First-principles data

Q: What does DFT-r2SCAN give for Pt₅Ag₂ZnB₂ (No. 127)?
A: The unit cell volume (20 atoms) is 276.2 Å³ and the volume per atom is 13.81 Å³.

Q: What does PET-OMat-S (machine-learned potential) give for YNi2Sb (P63/mmc)?
A: The unit cell volume (Z = 2) is 141.3 Å³ and the volume per atom is 17.66 Å³.

Task: estimate the DFT-r2SCAN result for Mn₂Ge (No. 129).
Answer: unit cell volume (6 atoms) 88.38 Å³

Task: estimate the r2SCANh result for Sc2MoO6 (P321).
Answer: unit cell volume 311.9 Å³ and number of atoms in the cell 27

Q: What does MACE-MPA-0 (machine-learned potential) give for ordered Zn₀.₅Hg₀.₅S (No. 156)?
A: The unit cell volume (4 atoms) is 93.59 Å³ and the volume per atom is 23.40 Å³.

Q: What does PET-OMat-S (machine-learned potential) give for Tl₂BiSbS₄ (No. 12)?
A: The unit cell volume (Z = 2) is 432.6 Å³ and the volume per atom is 27.04 Å³.

Q: What does HSE06+D3 give for Mg(HSO₄)₂ (magnesium hydrogen sulfate) (No. 14)?
A: The unit cell volume (26 atoms) is 289.6 Å³.

Q: What does HISS give for NbP (niobium phosphide) (No. 62)?
A: The unit cell volume is 118.2 Å³, the number of formula units Z is 4 and the volume per atom is 14.78 Å³.